Calculated properties

Formula & Symmetry & System & Functional & Remark & Result & lab value \\
\hline
orthorhombic Ni2Se3 & Cmcm & on the lattice of Pd2Se3 & rev-vdW-DF2 & - & median energy of the optical transitions 1.572 eV & - \\
monoclinic Fe4GeSc4Si3 & Pm & - & DFT-r2SCAN & doubtful: a missing or small moment may come from starting with too little spin, or none & formation energy -0.50 eV/atom & - \\
Imm2 Cu2SnTe3(010)/Ia-3 Lu2O3(110) & - & - & r²SCAN+rVV10 & this method failed a lab check: work of separation & work of separation 0.54 J/m² & - \\
orthorhombic Ce2S5Zr & Pnma & - & DFT-r2SCAN & - & effective density of valence states at 300 K 2.4e+20 per cm³; distance to the next valence band of its spin 0.00 eV; distance to the valence top of the other spin 0.88 eV & - \\
monoclinic La2N3Zn2 & C2/m & - & DFT-r2SCAN & - & absorption of a small sphere in water (400 to 700 nm) 8.6 μm²/μm³; absorption of a small sphere in water (700 to 1350 nm) 9.1 μm²/μm³ & - \\
tetragonal B4C3Cu4Y3 & I4/mmm & - & DFT-r2SCAN & - & colour CIELAB (L*) 70; colour CIELAB (a*) -1; colour CIELAB (b*) 2; colour CIELAB (C*) 2 & - \\
Na3Ca3AlAs4 & P63mc & - & diffusion Monte Carlo on cohesion (with LDA's fixed nodes) & - & cohesive energy by diffusion Monte Carlo 3.21 eV per atom & - \\
orthorhombic F3KSr & Pmmn & vacancy on the fluorine sublattice, site 2b at 0.25 0.75 0.09, in the growth that favours it most & r²SCAN with HSE06 band edges & By its imaginary polar vibration the perfect crystal would distort at 0 K, and these numbers are for the undistorted form & formation energy with Fermi level at valence band top (charge +1) -6.21 eV; formation energy with Fermi level at valence band top (charge 0) 0.66 eV; formation energy with Fermi level at valence band top (charge -1) 8.62 eV & - \\
orthorhombic AuKO2 & Pmmm & free holes & r²SCAN with spin–orbit coupling & - & Seebeck coefficient at 600 K (doping 1e+18 per cm³) 743 μV/K; Seebeck coefficient at 600 K (doping 1e+19 per cm³) 545 μV/K; Seebeck coefficient at 600 K (doping 1e+20 per cm³) 352 μV/K; Seebeck coefficient at 600 K (doping 1e+21 per cm³) 191 μV/K & - \\
V2FeIr9 & P4/mmm & - & DFT-r2SCAN & not the ground state & elastic constant C13 227.8 GPa; elastic constant C33 532.5 GPa; elastic constant C44 251.6 GPa; largest spin moment on one atom 3.316 μB; Poisson's ratio (Hill average) 0.239; longitudinal speed of sound in a polycrystal 5.683 km/s & - \\
Eu2Cu(SO4)2(TeO3)2 & P-1 & (011) surface, ending in half a plane of O over O, half a plane of S, O, half a plane of O and Eu & DFT-r2SCAN & - & outer atoms move out from slab middle (O) -0.11 Å & - \\
Ti4SnS8 & R-3m & - & DFT-r2SCAN & - & band centre from the Fermi level (filled shells, S 3p) -3.84 eV & - \\
cubic BeS4Zn3 & P-43m & (310) facet, Zn (out of Zn2S2) termination above S, Zn2S (out of Zn2S2), S, Be (out of ZnBe) and S, from the bulk band edges & DFT-r2SCAN & - & surface electron affinity 2.34 eV & - \\
orthorhombic Bi3Ca6O & Cmc21 & - & r²SCAN+rVV10 & - & magnetisation 0.020 T; spin polarisation at Fermi level 13 % & - \\
rhombohedral CCaN2 & R-3m & - & DFT-r2SCAN & - & formation energy -1.02 eV/atom & formation enthalpy = -85 kcal/mol (298 K) \\
rhombohedral CaSeTe3Zn3 & R3m & -0.8% biaxial strain in the (0001) plane & MACE-MPA-0 (machine-learned potential) & - & volume 31.1 Å³/atom & - \\